Computed values

r2SCAN gives PtTl2 (space group I4/mcm) a net magnetic moment of 0.00 μB/formula unit.

r2SCAN gives Li4Nb3V5O16 (space group Cm) (remark: another spin order may be lower) a net moment per formula unit of 2.18 μB.

r2SCAN predicts that Ni3CrTe4 (space group P-43m, No. 215) has a total magnetic moment per formula unit of 0.00 μB.

r2SCAN gives Cu2NiMnO4 (space group C2/c, No. 15) a magnetic moment per formula unit of 0.00 μB.

r2SCAN gives Zr12CdTlC6Te4 (space group P3, No. 143) a net magnetic moment of 0.00 μB per formula unit.

r2SCAN+rVV10 gives Na2ZnCl4 (space group Fd-3m) a total magnetic moment of 0.00 μB per formula unit.

r2SCAN0 gives CuGeF4 (space group C2/c, No. 15) (remark: another spin order may be lower) a total magnetic moment of 1.00 μB per formula unit.

PBEsol predicts that RuCo2Ni2Al5 (space group Cm, No. 8) (remark: doubtful: it relaxed to a cell whose proportions differ from the given one's by over 8%; another spin order may be lower) has a net moment per formula unit of 1.28 μB.